DFT results

* Al₅B₂P₂As₅ (space group R3m), +1% biaxial strain in the (0001) plane: MACE-MPA-0 (machine-learned potential) strain energy per atom 1.948 meV atom⁻¹, mean in-plane stress σ∥ (positive = tensile) 1.576 GPa
* ordered SnS₀.₂Te₀.₈ (space group R3̄m), at 8 GPa: r2SCAN volume per atom 26.8 Å³ per atom